First-principles data

When TaMo3SeTe7 (space group P3m1) is calculated with LDA, the conventional cell volume is 285.2 Å³, the number of atoms in the cell is 12 and the volume per atom is 23.76 Å³. When K₂PdF₃Br (space group No. 38) is calculated with SevenNet-l3i5 (machine-learned potential), the conventional cell volume (14 atoms) is 301.2 Å³ and the volume per atom is 21.52 Å³. We ran r²SCAN+U on SrFeNpO₅ (space group No. 15) and found that its conventional cell volume is 487.0 Å³, its number of formula units Z is 4 and its volume per atom is 15.22 Å³. We ran r2SCAN on Sc₃Mn₃Al₇Si₅ (space group No. 194) and found that its conventional cell volume (Z = 2) is 528.5 Å³. When NaAlTe2 (space group I-42d) is calculated with r2SCAN, the conventional cell volume is 541.4 Å³, the number of atoms in the cell is 16 and the volume per atom is 33.84 Å³. When Sn6SiO8 (space group F-43m) is calculated with r2SCAN, the conventional cell volume is 1111 Å³ and the number of formula units Z is 4. When WSbBi (space group No. 12) is calculated with rev-vdW-DF2 (remark: doubtful: it relaxed to a cell whose proportions differ from the given one's by over 8%), the conventional cell volume is 303.9 Å³ and the number of atoms in the cell is 12. We ran PBEsol on LiBiO₃ (space group No. 167) and found that its conventional cell volume (hexagonal axes) is 359.8 Å³ and its number of atoms in the cell is 30. When Na₂Pd₆SiH (space group No. 225) is calculated with r2SCAN, the conventional cell volume is 616.8 Å³ and the number of atoms in the cell is 40. When Pr3CdC (space group Pm-3m) is calculated with PBE+U, the conventional cell volume is 137.0 Å³ and the number of formula units Z is 1. When SiO₂ (space group No. 217) is calculated with r2SCAN, the conventional cell volume (36 atoms) is 673.9 Å³ and the volume per atom is 18.72 Å³. We ran r2SCAN on K₂Cu₈S₇ (space group No. 119) and found that its conventional cell volume is 606.2 Å³ and its number of formula units Z is 2. When Hf3SnO8 (space group Pm-3m) is calculated with PBE+U, the conventional cell volume is 132.2 Å³, the number of atoms in the cell is 12 and the volume per atom is 11.02 Å³. We ran PET-OMat-S (machine-learned potential) on V3W3RhGa (space group R3) and found that its conventional cell volume (hexagonal axes) is 351.1 Å³ and its number of formula units Z is 3. When Ca₄OF₆ (space group No. 137) is calculated with SevenNet-0 (machine-learned potential), the conventional cell volume is 328.5 Å³ and the number of atoms in the cell is 22. When TiMoN₂ (space group No. 187) is calculated with PET-OMAD-S (machine-learned potential), the conventional cell volume is 37.96 Å³ and the number of formula units Z is 1. When ZnGePAs (space group No. 9) is calculated with WC, the conventional cell volume (16 atoms) is 337.0 Å³. When MnB₁₁S₁₂O₅₄ (space group No. 1) is calculated with r²SCAN+rVV10, the conventional cell volume is 842.4 Å³ and the number of atoms in the cell is 78. We ran r²SCAN+rVV10 on SrB₂O₄ (space group No. 15) and found that its conventional cell volume (Z = 4) is 337.1 Å³ and its volume per atom is 12.04 Å³. When YC (space group P-6m2) is calculated with r2SCAN, the conventional cell volume is 33.37 Å³ and the number of atoms in the cell is 2. We ran PET-MAD-S 1.6 (machine-learned potential) on Heusler LiPd2Ge (space group Fm-3m) and found that its conventional cell volume is 219.0 Å³ and its number of formula units Z is 4. We ran r2SCAN on Li₂Sr₄Si₄ON₈ (space group No. 128) and found that its conventional cell volume is 483.7 Å³ and its number of atoms in the cell is 38. We ran Stillinger-Weber (force field) on Zn₂TeSe (space group No. 156) and found that its conventional cell volume is 204.6 Å³ and its number of formula units Z is 2. We ran PBEsol on WMoRu₃Ir₃ (space group No. 38) and found that its conventional cell volume is 224.1 Å³ and its number of atoms in the cell is 16.